Simulation summary

Bi3B5O12 [Pnma], Pb on Bi's site, site 4c at 0.04 0.25 0.19 / r²SCAN+rVV10 with HSE06 band edges (remark: further charges may be stable) / emission width at 300 K (electron capture at charge 0) 0.80 eV
Bi2Si3O9 [No. 176], P(Si) / r²SCAN with HSE06 band edges / emission width at 300 K (hole capture at charge 0) 0.72 eV
cubic spinel Ga2ZnO4, V(Ga) / r²SCAN with HSE06 band edges / emission width at 300 K (electron capture at charge -2) 0.64 eV
Cu3NbSe2S2 [Cmm2], F on Se's site / r²SCAN with HSE06 band edges / emission width at 300 K (hole capture at charge 0) 0.29 eV
Bi3AcS6 [No. 11], Mn(Bi), site 2e at 0.34 0.25 0.9 / r²SCAN+rVV10 with HSE06 band edges (remark: further charges may be stable) / emission width at 300 K (electron capture at charge 0) 0.39 eV
Ag2LiPS4 [No. 121], Cl(S) / r²SCAN with HSE06 band edges / emission width at 300 K (electron capture at charge 0) 0.53 eV
Ga2Ca3N4 [No. 15], C(N), site 8f at 0.12 0.33 0.02 / r²SCAN with HSE06 band edges / emission width at 300 K (electron capture at charge 0) 0.48 eV
ScInB2O6 [No. 148], Be(B) / r²SCAN with HSE06 band edges (remark: further charges may be stable) / emission width at 300 K (electron capture at charge 0) 0.75 eV
tetragonal ErPO4, Hf(Er) / r²SCAN with HSE06 band edges / emission width at 300 K (hole capture at charge 0) 0.70 eV
CuYSe2 [No. 10], Fe(Cu) / r²SCAN with HSE06 band edges / emission width at 300 K (hole capture at charge 0) 0.30 eV
WSr3O6 [No. 148], La(Sr) / r²SCAN with HSE06 band edges (remark: further charges may be stable) / emission width at 300 K (hole capture at charge 0) 0.68 eV
BaGeOF4 [No. 57], V(Ba) / r²SCAN with HSE06 band edges / emission width at 300 K (electron capture at charge -1) 0.79 eV
GaNbO4 [C2/m], Gd on Nb's site / r²SCAN with HSE06 band edges / emission width at 300 K (electron capture at charge -1) 0.65 eV
cubic Sc2O3 [No. 206], Zr(Sc), site 8a at 0 0 0 / HSE06 / emission width at 300 K (hole capture at charge 0) 0.68 eV
corundum-type Ga2O3, O(i) / DD-RSH-CAM / emission width at 300 K (electron capture at charge +1) 1.03 eV
pyrochlore Y2Ge2O7 [Fd-3m], Al on Ge's site / r²SCAN with HSE06 band edges (remark: further charges may be stable) / emission width at 300 K (electron capture at charge 0) 0.68 eV
3C-SiC [F-43m], Zn on Si's site / DD-RSH-CAM / emission width at 300 K (electron capture at charge 0) 0.37 eV
monoclinic perovskite ScBiO3, F(O), site 8f at 0.15 0.03 0.83 / r²SCAN with HSE06 band edges / emission width at 300 K (hole capture at charge 0) 0.74 eV
GaInO3 [No. 148], O(i) / r²SCAN with HSE06 band edges / emission width at 300 K (electron capture at charge +1) 0.67 eV
double perovskite TiMgLa2O6, Al(Mg) / r²SCAN with HSE06 band edges (remark: further charges may be stable) / emission width at 300 K (hole capture at charge 0) 0.39 eV
GaSe2 [P1], Sb on Se's site, site 1a at 0.4 0.49 0.43 / r²SCAN+rVV10 with HSE06 band edges / emission width at 300 K (hole capture at charge -1) 0.33 eV
MgB9N [No. 166], C(N) / r²SCAN with HSE06 band edges / emission width at 300 K (hole capture at charge -1) 0.46 eV
Sc2TeSe2 [No. 71], Te(i) / r²SCAN+rVV10 with HSE06 band edges / emission width at 300 K (hole capture at charge -1) 0.36 eV
V2CaO6 [No. 12], v(O), site 4i at 0.09 0 0.73 / r²SCAN with HSE06 band edges (remark: further charges may be stable) / emission width at 300 K (electron capture at charge +2) 0.61 eV
ThNI [P4/nmm], C on N's site / r²SCAN+rVV10 with HSE06 band edges (remark: further charges may be stable) / emission width at 300 K (electron capture at charge 0) 0.41 eV
SrK2P4O12 [No. 82], V(O), site 8g at 0.19 0.75 0.34 / r²SCAN with HSE06 band edges (remark: further charges may be stable) / emission width at 300 K (electron capture at charge +2) 1.06 eV
baddeleyite-type HfO2, Ce(Hf) / r²SCAN with HSE06 band edges (remark: further charges may be stable) / emission width at 300 K (hole capture at charge -1) 0.65 eV
leiteite (ZnAs2O4), N(O), site 4e at 0.39 0.63 0.08 / r²SCAN+rVV10 with HSE06 band edges / emission width at 300 K (electron capture at charge 0) 0.58 eV
ZnSrO2 [No. 62], N(O), site 4c at 0.26 0.25 0.46 / r²SCAN with HSE06 band edges / emission width at 300 K (hole capture at charge -1) 0.52 eV
BaCaMgAsP [Cmc21], As vacancy / r²SCAN+rVV10 with HSE06 band edges (remark: further charges may be stable) / emission width at 300 K (electron capture at charge +2) 0.29 eV
CaZnC2O6 [No. 148], Cl(O) / r²SCAN with HSE06 band edges / emission width at 300 K (hole capture at charge 0) 1.07 eV
K3(SeO4)F [I4/mcm], O vacancy / r²SCAN with HSE06 band edges (remark: further charges may be stable) / emission width at 300 K (electron capture at charge +1) 0.70 eV